Computed values

- tetragonal Cu2MgCa [P4/mmm]: PET-OMat-S (machine-learned potential) conventional cell volume 75.74 Å³, number of atoms in the cell 4